| Crystal | Space group | Theory | Calculated bandgap energy [eV] |
|---|---|---|---|
| C<sub>10</sub>H<sub>10</sub>N<sub>2</sub>S<sub>6</sub> | P-1 | HSE06 | 1.29 |